Calculations on ordered W₀.₅Mo₀.₅Rh₂ (C2/m) with r2SCAN yield a 46 component of the elastic stiffness tensor in Voigt notation of 6.4 GPa.
With r²SCAN+rVV10, we obtain for Na₄BaCl₆ (Cmcm) an energy above hull (E_hull) of 28 meV per atom, an atomisation energy per atom of 3.69 eV atom⁻¹ and a ρ_calc of 2.77 g/cc.
With r2SCAN, we obtain for uranyl molybdate (UMoO₆) (P2₁/c) a 46 component of the elastic stiffness tensor in Voigt notation of -1.0 GPa.
With r²SCAN+U, we obtain for Ag₂Mn(BO₃)₂ (R3̄) an average phonon frequency of the Ag atoms of 91 cm^-1, an average phonon frequency of the Mn atoms of 335 cm^-1, an average phonon frequency of the B atoms of 859 cm^-1 and an average phonon frequency of the O atoms of 494 cm^-1.
With r2SCAN, we obtain for La₈CoNi₂Ir (P2/m) a La 5d PDOS per atom integrated over occupied states of 2.2, a La 5d-band center vs. E_F (occupied states) of -1.68 eV, a La 4f PDOS per atom integrated over occupied states of 0.2, a La 4f-band center vs. E_F (occupied states) of -1.76 eV, a Co 3d PDOS per atom integrated over occupied states of 7.9 and a Co 3d-band center vs. E_F (occupied states) of -1.77 eV.
With r²SCAN+rVV10, we obtain for a (101̄0) slab of tantalum oxide triiodide (TaOI₃) (P6₃/mcm) a surface ionization energy of 6.53 eV.
With r²SCAN and r²SCAN+rVV10, we obtain for Th(SO4)(TeO3) (P21/c) a clamped-ion dielectric permittivity ε(∞) of 3.62, an ionic contribution to the dielectric constant of 8.59, a refr. index of 1.90, a birefringence Δn of 0.133, a normal-incidence reflectivity from ε_∞ of 0.097 and an electronic polarizability α_e of 15.2 Å³ per formula unit.
Calculations on Ta2V3Fe (R-3m) with PET-OMat-S (machine-learned potential) yield a min. optical phonon freq. at Γ (imag. as negative) of 146.4 cm^-1.
Calculations on SrAl₂Te₄ (I422) (for T = 300 K) with r²SCAN+rVV10 yield a median mean free path of heat carriers of 14 nm, a median speed of heat-carrying phonons of 1.7 km s⁻¹ and a τ_median of heat-conducting phonons of 9.9 ps.
Calculations on YAsO3 (R-3) with r²SCAN+rVV10 yield an O 2p PDOS per atom integrated over occupied states of 4.9 and a centre of gravity of the occupied O 2p states with respect to the top of the valence band of -2.26 eV.
With LDA, we obtain for WPt (Pmma) a ΔE_f of -0.28 eV atom⁻¹.
Calculations on Rb₂CaMgAs₂ (P4̄m2) with vdW-DF3-opt2 yield a volume per atom of 31.1 Å³/atom.
With PBEsol, we obtain for LaFeC (P4/nmm) an average DOS within approximately ±0.4 eV of the Fermi level of 0.986 states/eV per atom and a highest phonon frequency at q = 0 for the cell used in the calculation of 566.2 cm^-1.
Calculations on Lu₅Si₃C (P6₃/mcm) with r2SCAN yield a ⟨V_Bader⟩(Lu) of 15.1 Å³, a ⟨V_Bader⟩(Si) of 29.7 Å³ and a ⟨V_Bader⟩(C) of 16.0 Å³.
With r²SCAN+rVV10, we obtain for RbGeVSe₃ (P2₁/m) a saturation magnetic polarisation J_s of 0.15 T.
Calculations on Ag₂MnSnS₄ (Pmn2₁) with r2SCAN yield an EFG V_zz (Sn) of 1.70 ×10²¹ V/m² and an EFG asymmetry parameter η at the Sn site of 0.38.